Simulation summary

[PBE+U] O14 Sb3 V2 Y3 (space group C2): unit cell volume = 560.6 Å³, number of atoms in the cell = 44
[r2SCAN+U] Ca3 Mn5 O18 Sr3 Ti1 (space group I-4): unit cell volume (60 atoms) = 648.0 Å³
[LDA] yttrium disilicide (YSi2) (space group P6/mmm): unit cell volume = 54.42 Å³, number of atoms in the cell = 3, volume per atom = 18.14 Å³
[GGA-PBEsol] As1 Ga3 P4 Sb2 (space group R3m): unit cell volume (hexagonal axes, Z = 3) = 706.4 Å³, volume per atom = 23.55 Å³
[r²SCAN] B1 Nb5 Si3 (space group P63/mcm): unit cell volume (Z = 2) = 265.9 Å³
[r2SCAN+rVV10] Cd1 F6 Sr2 (space group I4/mmm): unit cell volume (Z = 2) = 267.7 Å³
[GGA-PBEsol] SnGe5 (space group P21): unit cell volume (Z = 2) = 263.2 Å³
[GGA-PBEsol] Ba3 O9 W2 (space group R-3m): unit cell volume (hexagonal axes, Z = 3) = 582.7 Å³, volume per atom = 13.87 Å³
[r²SCAN] Mg1 Nb1 O6 Te1 (space group P-31c): unit cell volume = 215.1 Å³, number of atoms in the cell = 18
[r²SCAN] Al1 Cu1 Lu1 Zn1 (space group F-43m): unit cell volume = 260.5 Å³, number of formula units Z = 4
[GGA-PBEsol] V6CO2 (space group P-31m): unit cell volume (Z = 1) = 93.72 Å³, volume per atom = 10.41 Å³
[HSE06] Cu (space group Fm-3m): unit cell volume = 47.75 Å³, number of atoms in the cell = 4, volume per atom = 11.94 Å³